First-principles data

SrZn5 [P6/mmm] by DFT (r2SCAN) -> magnetic moment 0.00 μB per formula unit